Formula, Symmetry, System, Functional, Remark, Result
m-ZrO2, -, pair made of Ge replacing Zr and an O vacancy, PBE0, -, binding energy (positive if they attract) (Ge_Zr(0) + v_O(+2) → Ge_Zr–v_O(+2)) 0.82 eV; binding energy (positive if they attract) (Ge_Zr(-2) + v_O(+2) → Ge_Zr–v_O(0)) 2.13 eV; binding energy (positive if they attract) (Ge_Zr(-2) + v_O(+1) → Ge_Zr–v_O(-1)) 1.61 eV; binding energy (positive if they attract) (Ge_Zr(-2) + v_O(0) → Ge_Zr–v_O(-2)) 1.05 eV
rhombohedral LaAlO3, -, pair made of N replacing O and an Al vacancy, DFT-HSE06, -, binding energy (positive if they attract) (N_O(+3) + v_Al(-2) → N_O–v_Al(+1)) 5.37 eV; binding energy (positive if they attract) (N_O(0) + v_Al(-3) → N_O–v_Al(-3)) -0.10 eV; binding energy (positive if they attract) (N_O(-1) + v_Al(-3) → N_O–v_Al(-4)) -0.99 eV
ordered Hf0.5Zr0.5O2, "Pc, monoclinic", "pair made of Al replacing Zr and Ga replacing Hf, compositionally ordered alloy", DFT-r2SCAN, the host may rearrange around Al_Zr–Ga_Hf(+1); the host may rearrange around Ga_Hf(+1), binding energy (positive if they attract) (Al_Zr(0) + Ga_Hf(+1) → Al_Zr–Ga_Hf(+1)) 0.90 eV
beta-Ga2O3, C2/m, N on O's site next to a vacancy of Ga, DFT-HSE06, N_O–v_Ga(-4) may not be converged; N_O–v_Ga can rearrange into a lower defect; v_Ga can rearrange into a lower defect, binding energy (positive if they attract) (N_O(-1) + v_Ga(-3) → N_O–v_Ga(-4)) -1.23 eV
monoclinic HfO2, "P2_1/c, monoclinic", pair made of Zr replacing Hf and a Hf vacancy, DFT-HSE06, the host may rearrange around Zr_Hf–v_Hf(0); the host may rearrange around v_Hf(0), binding energy (positive if they attract) (Zr_Hf(0) + v_Hf(0) → Zr_Hf–v_Hf(0)) 0.04 eV
cubic Sc2O3, "Ia-3, cubic", pair made of F replacing O and F replacing O, DFT-HSE06, -, binding energy (positive if they attract) (Fermi level at the host's own trapped hole's level) -0.24 eV; binding energy (positive if they attract) (Fermi level at mid-gap) -0.24 eV; binding energy (positive if they attract) (Fermi level at the conduction band's bottom) 0.02 eV; binding energy (positive if they attract) (between neutral defects) 0.30 eV
2H-MoS2, "P6_3/mmc, hexagonal", pair made of O replacing S and a Mo vacancy, DFT-r2SCAN, -, binding energy (positive if they attract) (O_S(0) + v_Mo(0) → O_S–v_Mo(0)) 0.29 eV; binding energy (positive if they attract) (O_S(0) + v_Mo(-1) → O_S–v_Mo(-1)) 0.37 eV; binding energy (positive if they attract) (O_S(0) + v_Mo(-2) → O_S–v_Mo(-2)) 0.36 eV
rutile GeO2, -, pair made of Si replacing Ge and a Ge vacancy, DFT-r2SCAN, the host may rearrange around Si_Ge–v_Ge(0); Si_Ge–v_Ge can rearrange into a lower defect; v_Ge(0) can rearrange into a lower defect; the host may rearrange around v_Ge(0); v_Ge can rearrange into a lower defect, binding energy (positive if they attract) (Si_Ge(0) + v_Ge(0) → Si_Ge–v_Ge(0)) -0.09 eV